Computed values

Within PBE0, the Si–vacancy complex (Si(Ga)–V(In)) in IGZO (space group P2/m, monoclinic) (alloy in an ordered configuration) (remark: Si_Ga–v_In can rearrange into a lower defect) is found to have a complex binding energy for (Si(Ga)-V(In))′ formed from Si(Ga)• + V(In)′′ (energy released on pairing) of 0.80 eV and a complex binding energy for (Si(Ga)-V(In))′′ formed from Si(Ga)• + V(In)′′′ (energy released on pairing) of 1.03 eV.
Within PBE0, the Mg–Sn complex (Mg(Ga)–Sn(Ga)) in monoclinic gallium oxide is found to have a complex binding energy for (Mg(Ga)-Sn(Ga))• formed from Mg(Ga)× + Sn(Ga)• (energy released on pairing) of 0.18 eV and a complex binding energy for (Mg(Ga)-Sn(Ga))× formed from Mg(Ga)′ + Sn(Ga)• (energy released on pairing) of 0.48 eV.
Be on Al's site next to Ge on Al's site in wurtzite AlN (space group P63mc) was studied in PBE0, where its complex binding energy for (Be(Al)-Ge(Al))• formed from Be(Al)× + Ge(Al)• (energy released on pairing) equals 0.09 eV, its complex binding energy for (Be(Al)-Ge(Al))× formed from Be(Al)′ + Ge(Al)• (energy released on pairing) equals 0.65 eV and its complex binding energy for (Be(Al)-Ge(Al))′′ formed from Be(Al)′ + Ge(Al)′ (energy released on pairing) equals -0.21 eV.
The Mg–Mg complex (Mg(In)–Mg(In)) in c-indium oxide was studied in r²SCAN (remark: the host may rearrange around Mg_In–Mg_In(+1); the host may rearrange around Mg_In(+1)), where its complex binding energy for (Mg(In)-Mg(In))• formed from Mg(In)× + Mg(In)• (energy released on pairing) equals 0.89 eV.
The N–Zr complex (N(O)–Zr(Sc)) in bixbyite scandium oxide was studied in r²SCAN (remark: N_O–Zr_Sc(+5) has rearranged away from the named sites; N_O–Zr_Sc(+5) may not be converged), where its complex binding energy for (N(O)-Zr(Sc))••••• formed from N(O)•••• + Zr(Sc)• (energy released on pairing) equals -1.17 eV.
The C–Mg complex (C(O)–Mg(Zr)) in baddeleyite (zirconia) was studied in PBE0 (remark: the host may rearrange around C_O(+4)), where its complex binding energy for (C(O)-Mg(Zr))•• formed from C(O)•••• + Mg(Zr)′′ (energy released on pairing) equals 3.27 eV.
The H–O complex (H(i)–O(i)) in ferroelectric orthorhombic hafnium oxide was studied in HSE06, where its complex binding energy for Fermi energy at mid-gap (energy released on pairing) equals 0.83 eV and its complex binding energy for neutral pair from neutral constituents (energy released on pairing) equals 2.99 eV.
The Hf–vacancy complex (Hf(Al)–V(Al)) in θ-alumina (space group C2/m, monoclinic) was studied in PBE0, where its complex binding energy for (Hf(Al)-V(Al))• formed from Hf(Al)• + V(Al)× (energy released on pairing) equals 0.38 eV, its complex binding energy for (Hf(Al)-V(Al))× formed from Hf(Al)• + V(Al)′ (energy released on pairing) equals 0.63 eV and its complex binding energy for (Hf(Al)-V(Al))′ formed from Hf(Al)• + V(Al)′′ (energy released on pairing) equals 1.19 eV.
Within HSE06, the vacancy–vacancy complex (V(O)–V(Zr)) in ordered Hf0.5Zr0.5O2 (space group Pc, monoclinic) (alloy in an ordered configuration) (remark: v_Zr can rearrange into a lower defect) is found to have a complex binding energy for Fermi energy at mid-gap (energy released on pairing) of 3.00 eV.
Within HSE06, the vacancy–H complex (V(N)–H(i)) in wurtzite gallium nitride (space group P63mc, hexagonal) is found to have a complex binding energy for Fermi energy at the conduction band edge (energy released on pairing) of 1.78 eV and a complex binding energy for neutral pair from neutral constituents (energy released on pairing) of 2.51 eV.
Within HSE06, the Al–Zr complex (Al(Si)–Zr(Si)) in alpha-quartz silica (space group P3221, trigonal) is found to have a complex binding energy for (Al(Si)-Zr(Si))× formed from Al(Si)× + Zr(Si)× (energy released on pairing) of 0.16 eV and a complex binding energy for (Al(Si)-Zr(Si))′ formed from Al(Si)′ + Zr(Si)× (energy released on pairing) of -0.14 eV.
Within HSE06, the Al–F complex (Al(Si)–F(i)) in diamond cubic silicon is found to have a complex binding energy for Fermi energy at the valence band edge (energy released on pairing) of 1.27 eV, a complex binding energy for Fermi energy at mid-gap (energy released on pairing) of 1.27 eV, a complex binding energy for Fermi energy at the conduction band edge (energy released on pairing) of 0.59 eV and a complex binding energy for neutral pair from neutral constituents (energy released on pairing) of 2.41 eV.
Within HSE06, the S–vacancy complex (S(N)–V(N)) in c-boron nitride (remark: S_N–v_N(-2) can rearrange into a lower defect; S_N–v_N(-2) has rearranged away from the named sites; S_N–v_N can rearrange into a lower defect; v_N can rearrange into a lower defect) is found to have a complex binding energy for Fermi energy at the conduction band edge (energy released on pairing) of 3.75 eV.
Ti on Mg's site next to interstitial H in MgO (space group Fm-3m) was studied in r²SCAN, where its complex binding energy for (Ti(Mg)-H(i))••• formed from Ti(Mg)•• + H(i)• (energy released on pairing) equals -0.73 eV, its complex binding energy for (Ti(Mg)-H(i))•• formed from Ti(Mg)• + H(i)• (energy released on pairing) equals -0.36 eV, its complex binding energy for (Ti(Mg)-H(i))• formed from Ti(Mg)× + H(i)• (energy released on pairing) equals 1.39 eV, its complex binding energy for (Ti(Mg)-H(i))× formed from Ti(Mg)• + H(i)′ (energy released on pairing) equals 1.71 eV and its complex binding energy for (Ti(Mg)-H(i))′ formed from Ti(Mg)× + H(i)′ (energy released on pairing) equals 1.05 eV.
Cl on Te's site next to Ga on Cd's site in zinc-blende CdTe (space group F-43m) was studied in HSE06, where its complex binding energy for Fermi energy at the valence band edge (energy released on pairing) equals -0.37 eV, its complex binding energy for Fermi energy at mid-gap (energy released on pairing) equals -0.37 eV, its complex binding energy for Fermi energy at the conduction band edge (energy released on pairing) equals 0.69 eV and its complex binding energy for neutral pair from neutral constituents (energy released on pairing) equals 0.69 eV.
In on Sn's site next to Nb on Sn's site in rutile SnO2 (space group P42/mnm) was studied in HSE06, where its complex binding energy for (In(Sn)-Nb(Sn))• formed from In(Sn)× + Nb(Sn)• (energy released on pairing) equals 0.39 eV and its complex binding energy for (In(Sn)-Nb(Sn))× formed from In(Sn)′ + Nb(Sn)• (energy released on pairing) equals 0.70 eV.
Within HSE06, the Al–vacancy complex (Al(Zn)–V(O)) in wurtzite zinc oxide is found to have a complex binding energy for Fermi energy at the valence band edge (energy released on pairing) of -1.06 eV, a complex binding energy for Fermi energy at mid-gap (energy released on pairing) of -1.06 eV, a complex binding energy for Fermi energy at the conduction band edge (energy released on pairing) of -1.06 eV and a complex binding energy for neutral pair from neutral constituents (energy released on pairing) of -1.06 eV.